Computed values

| compound | space group | method | density of electronic states at ε_F [per eV per atom] |
|---|---|---|---|
| Ga12Al6Ge | R-3, No. 148 | r²SCAN | 0.36 |